ScUTe3 (space group Cmcm) by r2SCAN+rVV10 → site-projected magnetic moment of Sc 0.04 μB, site-projected magnetic moment of U 2.73 μB
InF3 (space group C2/m), (001) surface by r²SCAN → surface energy per unit area 0.1 J/m2
Bi2O3 (space group Fdd2, orthorhombic) by DD-RSH-CAM with spin-orbit coupling → calculated band gap 3.6 eV; vs measured: Bi2O3 (phase not stated): band gap 2.8 eV (n-type)
ordered Hf1.5Zr0.5Pt (space group P4mm, tetragonal) by r²SCAN → Re(ε) at 633 nm 0.88, dielectric loss factor ε″ at 633 nm wavelength 30
K7PbBi2B15O30 (space group R32, rhombohedral) by r²SCAN → r2SCAN band gap without spin-orbit coupling 3.67 eV
amorphous Si-Mg-O-N (cation ratio Si:Mg = 64:36, N/(N+O) = 0.29) by r2SCAN+rVV10 (remark: a learned potential made the glass; this method failed its lab check; its conductivities tend to be low) → kAF (T = 300 K) 1.13 W/(m·K), thermal diffusivity a (T = 300 K) 0.521 mm²/s
Zn2HfO4 (space group C2/m, monoclinic) by r2SCAN0 → calculated direct gap Eg^dir 5.66 eV, theoretical density 7.01 g/cm^3, formation energy with respect to competing phases 66 meV atom⁻¹
YSnF7 (space group P21/c), Tm on Y's site, in the growth that favours it most by r2SCAN with HSE06 band edges (remark: further charges may be stable) → defect formation enthalpy with the Fermi energy at midgap 0.13 eV
Al2Se3 (space group Cc), interstitial H by r2SCAN+rVV10 with HSE06 band edges → (+/−) transition level above the valence band 1.51 eV, (+/−) transition level below the conduction band 1.46 eV
SiSeS (space group C2/m, monoclinic), electrons by r2SCAN+SOC → 900 K Seebeck coefficient when doped to 1e+18 carriers per cubic centimeter -666 μV/K, 900 K Seebeck coefficient when doped to 1e+19 carriers per cubic centimeter -468 μV/K, 900 K Seebeck coefficient when doped to 1e+20 carriers per cubic centimeter -273 μV/K, 900 K Seebeck coefficient when doped to 1e+21 carriers per cubic centimeter -111 μV/K
VH2/β-Ga2O3(010) contact by r²SCAN → energy per unit interface area 1.52 J/m2
2H-SnS2 (space group P-3m1, trigonal), tungsten substitutional on tin (W_Sn), 1/9 substitution by TASK → total spin magnetic moment of the cell 2 μB, largest on-site spin moment 1.346 μB
Y6Ni2Rh (space group Immm, orthorhombic) by r²SCAN → heat of formation -0.4 eV per atom
FeNi6Rh (space group P-6m2, hexagonal) by r²SCAN → calculated band gap 0.0 eV
CaYCu4Si4 (103) (space group P4/mmm, tetragonal), terminated by 2 Cu, with 2 Si beneath by r²SCAN → directionally averaged tensile surface stress -0.5 N/m
C12H12N2O2 (space group P21/c, monoclinic) by r2SCAN+rVV10 → heat of formation -0.2 eV per atom
ThPb (space group Pm-3m) by WC → calculated band gap 0.0 eV
Mo5Si3(100)/YB4(001) stack by r2SCAN+rVV10 → work of separation 3.92 J/m2, minimum interfacial distance 2.06 Å, contact potential difference (CPD) -0.34 eV
CdBe4S2Se3 (space group Imm2), -3% uniaxial strain along [010] by r²SCAN → lowest optical-branch frequency at the BZ center (negative for an imaginary mode) 48.45 1/cm, average high-frequency dielectric constant 5.673, directionally averaged long-wavelength refractive index 2.382
AgZn2AlO4 (space group I-42m, tetragonal) by HSE06 → calculated band gap 1.9 eV
KLiSO4 (space group P31c, trigonal) by r²SCAN → E_hull 0.0 meV atom⁻¹, cohesion energy 4.45 eV per atom, theoretical density 2.40 g/cm^3; vs measured: KLiSO4 (P63): density 2.393 g/cm³ (293 K)
K2PdVS4 (space group Fddd, orthorhombic) by r2SCAN+rVV10 → Pd 4d PDOS at EF (states/eV/Pd atom) 1.28, V 3d PDOS at EF (states/eV/V atom) 0.49, S 3p PDOS at EF (states/eV/S atom) 0.61
Cu3AuS2 (space group R-3m, rhombohedral) by r²SCAN → average Bader charge of Cu 0.44 e, average Bader charge of Au 0.06 e, average Bader charge of S -0.69 e
langasite-type Sr3Al3TaSi2O14 by G0W0 from r2SCAN → calculated smallest vertical QP gap minus fundamental QP gap (G₀W₀ without e–h interaction) 0.05 eV
Zr4CuInN2 (space group P-6m2, hexagonal) by r²SCAN → position of the reflectivity dip 560 nm, reflectivity at the dip wavelength 47 %
Ba2In2Bi2Sb (space group C2/m, monoclinic) by r2SCAN+rVV10 → density of states at the Fermi level with spin-orbit coupling 0.31 per eV per atom
Sr6RuIr2O12 (space group C2/m, monoclinic) by r²SCAN → spin polarization of the current -96 %
YCuAg (space group C2/m, monoclinic) by r²SCAN → spectral reflectance R(λ) at 450 nm 45 %, spectral reflectance R(λ) at 550 nm 54 %, spectral reflectance R(λ) at 633 nm 59 %, spectral reflectance R(λ) at 650 nm 60 %
C6H4Ag2AsNO6 (space group P21) by r2SCAN+rVV10 → per-atom electron population of the occupied As(4p) states 1.4, As 4p-band center vs. VBM (occupied states) -5.98 eV, per-atom electron population of the occupied O(2p) states 4.7, O 2p-band center vs. VBM (occupied states) -4.49 eV, per-atom electron population of the occupied N(2p) states 1.8, N 2p-band center vs. VBM (occupied states) -9.24 eV
ordered Mg0.8Zn0.2O (space group Immm, orthorhombic), (010)-plane biaxial strain: -1% by SCAN → calculated smallest direct gap 4.416 eV
ZnZr(SO4)3 (space group R3c, rhombohedral), holes by HSE06+SOC (remark: The holes are so heavy that they may hop rather than move in bands, which the calculation assumes) → highest power factor normalised by the relaxation time at 300 K 8.4 ×10¹⁰ W/(m K² s), highest power factor normalised by the relaxation time at 600 K 8.6 ×10¹⁰ W/(m K² s), highest power factor normalised by the relaxation time at 900 K 7.9 ×10¹⁰ W/(m K² s)
ordered Ba0.6Ca0.4O (space group P4, tetragonal) by r²SCAN → calculated band gap 2.5 eV